[DFT (r2SCAN)] Ba6Rh2Ag (space group P-31m): bulk modulus = 17 GPa
[DFT (r2SCAN)] Ru(Se2O5)(SeO4) (space group Cc): bulk modulus = 37 GPa
[r²SCAN+rVV10] Y3AlSe2 (space group Immm): bulk modulus = 71 GPa
[DFT (r2SCAN)] V2Mo (space group Fd-3m, No. 227): bulk modulus = 227 GPa
[r²SCAN+rVV10] Sn4BaSb2 (space group R-3m, No. 166): bulk modulus = 30 GPa
[DFT (r2SCAN)] MoB2O6 (space group P1, No. 1): bulk modulus = 40 GPa
[r²SCAN+U] V8LiO12 (space group Cc, No. 9): bulk modulus = 164 GPa
[DFT (r2SCAN)] Ta4Nb2W3 (space group P-3m1): bulk modulus = 230 GPa
[DFT (r2SCAN)] Sn2Ni4La3 (space group C2/m, No. 12): bulk modulus = 82 GPa
[DFT (r2SCAN)] monoclinic RbTaO3 (space group C2/m): bulk modulus = 76 GPa
[DFT (r2SCAN)] Ru5NiZr6 (space group Immm, No. 71): bulk modulus = 180 GPa
[DFT (r2SCAN)] B19 PtV: bulk modulus = 261 GPa
[r²SCAN+U+rVV10] molybdenum oxytrifluoride (space group Imm2, No. 44): bulk modulus = 40 GPa
[DFT-PBEsol] CuHg2GaTe4 (space group Cm): bulk modulus = 45 GPa
[DFT (r2SCAN)] CuP15 (space group P21/c, No. 14): bulk modulus = 24 GPa
[PET-MAD-S 1.6 (machine-learned potential)] ScLiTe2 (space group R-3m, No. 166): bulk modulus = 38 GPa
[DFT-PBEsol] CuCs3FrBr3 (space group Amm2, No. 38): bulk modulus = 11 GPa
[DFT (r2SCAN)] Mg7Ga4 (space group P-6m2): bulk modulus = 52 GPa
[DFT (r2SCAN)] InNi2Tb2 (space group P4/mbm, No. 127): bulk modulus = 88 GPa
[DFT (r2SCAN)] Pd2Na4O (space group P4/nmm, No. 129): bulk modulus = 57 GPa
[DFT (r2SCAN)] strontium selenite (space group P21/m, No. 11): bulk modulus = 58 GPa
[DFT (r2SCAN)] K4SnO4 (space group P-1): bulk modulus = 38 GPa
[DFT (r2SCAN)] ThBa3B24 (space group Im-3m, No. 229): bulk modulus = 166 GPa
[DFT (r2SCAN)] IrPt6Cu (space group I4/mmm): bulk modulus = 268 GPa